Calculated properties

Q: What does r²SCAN+rVV10 give for RhIrBi6 in C2/m?
A: The Rh 4d PDOS at E<sub>F</sub> (states/eV/Rh atom) is 0.020, the Ir 5d PDOS at E<sub>F</sub> (states/eV/Ir atom) is 0.024, the Bi 6s PDOS at E<sub>F</sub> (states/eV/Bi atom) is 0.002 and the Bi 6p PDOS at E<sub>F</sub> (states/eV/Bi atom) is 0.051.

Task: estimate the r²SCAN result for YScNi in P21/m.
Answer: Y 4d PDOS at E<sub>F</sub> (states/eV/Y atom) 1.02, Sc 3d PDOS at E<sub>F</sub> (states/eV/Sc atom) 1.06 and Ni 3d PDOS at E<sub>F</sub> (states/eV/Ni atom) 0.34

Task: estimate the r²SCAN result for intermetallic La<sub>3</sub>Y<sub>2</sub>In<sub>3</sub> in Immm.
Answer: La 5d PDOS at E<sub>F</sub> (states/eV/La atom) 1.34, La 4f PDOS at E<sub>F</sub> (states/eV/La atom) 0.11, Y 4d PDOS at E<sub>F</sub> (states/eV/Y atom) 1.08, In 5s PDOS at E<sub>F</sub> (states/eV/In atom) 0.052 and In 5p PDOS at E<sub>F</sub> (states/eV/In atom) 0.58

Q: What does r²SCAN give for CuPtS2 in Pmna?
A: The Cu 3d PDOS at E<sub>F</sub> (states/eV/Cu atom) is 0.35, the Pt 5d PDOS at E<sub>F</sub> (states/eV/Pt atom) is 0.15 and the S 3p PDOS at E<sub>F</sub> (states/eV/S atom) is 0.29.

Task: estimate the r²SCAN result for CoPd<sub>2</sub>S<sub>4</sub> (cobalt palladium sulfide) in Imma.
Answer: Co 3d PDOS at E<sub>F</sub> (states/eV/Co atom) 0.52, Pd 4d PDOS at E<sub>F</sub> (states/eV/Pd atom) 0.45 and S 3p PDOS at E<sub>F</sub> (states/eV/S atom) 0.41

Task: estimate the r²SCAN result for Co<sub>2</sub>CrTe<sub>6</sub> (cobalt chromium telluride) in R3.
Answer: Co 3d PDOS at E<sub>F</sub> (states/eV/Co atom) 0.95, Cr 3d PDOS at E<sub>F</sub> (states/eV/Cr atom) 0.36, Te 5s PDOS at E<sub>F</sub> (states/eV/Te atom) 0.023 and Te 5p PDOS at E<sub>F</sub> (states/eV/Te atom) 0.51

Q: What does r²SCAN give for V3WMo3 in P21/m?
A: The V 3d PDOS at E<sub>F</sub> (states/eV/V atom) is 0.63, the W 5d PDOS at E<sub>F</sub> (states/eV/W atom) is 0.30 and the Mo 4d PDOS at E<sub>F</sub> (states/eV/Mo atom) is 0.32.

Task: estimate the r²SCAN result for ordered SrIn<sub>0.5</sub>Al<sub>0.5</sub> in P4/mmm.
Answer: Sr 4d PDOS at E<sub>F</sub> (states/eV/Sr atom) 0.38, In 5s PDOS at E<sub>F</sub> (states/eV/In atom) 0.043, In 5p PDOS at E<sub>F</sub> (states/eV/In atom) 0.55 and Al 3p PDOS at E<sub>F</sub> (states/eV/Al atom) 0.59

Q: What does r²SCAN+rVV10 give for PaSe2S in P21/m?
A: The Pa 6d PDOS at E<sub>F</sub> (states/eV/Pa atom) is 0.096, the Pa 5f PDOS at E<sub>F</sub> (states/eV/Pa atom) is 1.80, the Se 4p PDOS at E<sub>F</sub> (states/eV/Se atom) is 0.14 and the S 3p PDOS at E<sub>F</sub> (states/eV/S atom) is 0.018.

Q: What does r²SCAN give for TmTl3 in Pm-3m?
A: The Tm 5d PDOS at E<sub>F</sub> (states/eV/Tm atom) is 0.69, the Tl 6s PDOS at E<sub>F</sub> (states/eV/Tl atom) is 0.072 and the Tl 6p PDOS at E<sub>F</sub> (states/eV/Tl atom) is 0.30.

Q: What does r²SCAN give for TaTi<sub>3</sub>C<sub>2</sub>N<sub>2</sub> in R-3m?
A: The Ti 3d PDOS at E<sub>F</sub> (states/eV/Ti atom) is 0.63, the Ta 5d PDOS at E<sub>F</sub> (states/eV/Ta atom) is 0.37, the C 2p PDOS at E<sub>F</sub> (states/eV/C atom) is 0.12 and the N 2p PDOS at E<sub>F</sub> (states/eV/N atom) is 0.11.

Q: What does r²SCAN give for Ti7In5 in C2/m?
A: The Ti 3d PDOS at E<sub>F</sub> (states/eV/Ti atom) is 0.94, the In 5s PDOS at E<sub>F</sub> (states/eV/In atom) is 0.025 and the In 5p PDOS at E<sub>F</sub> (states/eV/In atom) is 0.27.

Task: estimate the r²SCAN result for La3Ru2Cu in P4/mmm.
Answer: La 5d PDOS at E<sub>F</sub> (states/eV/La atom) 0.32, La 4f PDOS at E<sub>F</sub> (states/eV/La atom) 0.045, Ru 4d PDOS at E<sub>F</sub> (states/eV/Ru atom) 0.38 and Cu 3d PDOS at E<sub>F</sub> (states/eV/Cu atom) 0.046

Task: estimate the r²SCAN result for intermetallic NiCu<sub>2</sub>Au in I4/mmm.
Answer: Ni 3d PDOS at E<sub>F</sub> (states/eV/Ni atom) 0.98, Cu 3d PDOS at E<sub>F</sub> (states/eV/Cu atom) 0.14 and Au 5d PDOS at E<sub>F</sub> (states/eV/Au atom) 0.12

Task: estimate the r²SCAN result for Ni<sub>2</sub>As<sub>3</sub> (nickel arsenide) in R-3c.
Answer: Ni 3d PDOS at E<sub>F</sub> (states/eV/Ni atom) 0.48, As 4s PDOS at E<sub>F</sub> (states/eV/As atom) 0.063 and As 4p PDOS at E<sub>F</sub> (states/eV/As atom) 0.36

Q: What does r²SCAN give for intermetallic Ti<sub>2</sub>Pd<sub>2</sub>InAl in P-6m2?
A: The Ti 3d PDOS at E<sub>F</sub> (states/eV/Ti atom) is 1.25, the Pd 4d PDOS at E<sub>F</sub> (states/eV/Pd atom) is 0.22, the In 5s PDOS at E<sub>F</sub> (states/eV/In atom) is 0.028, the In 5p PDOS at E<sub>F</sub> (states/eV/In atom) is 0.33 and the Al 3p PDOS at E<sub>F</sub> (states/eV/Al atom) is 0.33.